{"formula": "Sc4GeSbSe2", "sg": "No. 10", "xc": "r2SCAN meta-GGA", "Sc 3d partial density of states at the Fermi level per eV per Sc atom": 0.45, "Ge 4s partial density of states at the Fermi level per eV per Ge atom": 0.002, "Ge 4p partial density of states at the Fermi level per eV per Ge atom": 0.071, "Sb 5s partial density of states at the Fermi level per eV per Sb atom": 0.002, "Sb 5p partial density of states at the Fermi level per eV per Sb atom": 0.072, "Se 4p partial density of states at the Fermi level per eV per Se atom": 0.044}
{"formula": "ordered CdSiAs0.5P1.5", "sg": "No. 5", "case": "V_{Cd}", "xc": "r²SCAN with HSE06 band edges", "number of unpaired electrons in the +2 charge state": 0.00, "number of unpaired electrons in the 0 charge state": 0.00, "number of unpaired electrons in the -1 charge state": 1, "number of unpaired electrons in the -2 charge state": 0.00}
{"formula": "CaPbBi2O8", "sg": "No. 3", "xc": "r2SCAN meta-GGA", "calculated energy gap [eV]": 0.48}
{"formula": "Sc3Mg2Cu", "sg": "No. 123", "xc": "r2SCAN meta-GGA", "reflectivity at 450 nm [%]": 49, "reflectivity at 550 nm [%]": 55, "reflectivity at 633 nm [%]": 58, "reflectivity at 650 nm [%]": 58}
{"formula": "TaFeRu2", "sg": "No. 225", "case": "(110) slab, top layer TaFeRu2, then TaFeRu2", "xc": "r2SCAN meta-GGA", "vacuum work function [eV]": 4.70}
{"formula": "IrCo2AgAl4", "sg": "No. 166", "xc": "PBEsol+DMFT", "maximum long-time d-shell magnetic moment in the paramagnetic phase [Bohr magnetons]": 0.364, "maximum short-time (τ = 0) d-shell moment [Bohr magnetons]": 1.363, "effective mass enhancement": 1.510}
{"formula": "beta-BaB2O4", "case": "electrons in the conduction band", "xc": "HSE06 + SOC", "Seebeck coefficient at room temperature and a carrier concentration of 1e+18 cm⁻³ [μV/K]": -409, "Seebeck coefficient at room temperature and a carrier concentration of 1e+19 cm⁻³ [μV/K]": -218, "Seebeck coefficient at room temperature and a carrier concentration of 1e+20 cm⁻³ [μV/K]": -71}
{"formula": "Na5YW4O16", "sg": "I41/a", "xc": "r²SCAN shifted to the HSE06 gap", "static index of refraction (electronic only)": 1.83, "electronic contribution to the dielectric constant": 3.37, "589 nm refractive index": 1.87, "birefringence Δn at long wavelengths": 0.004, "birefringence (λ = 589 nm)": 0.004, "Abbe number Vd": 39}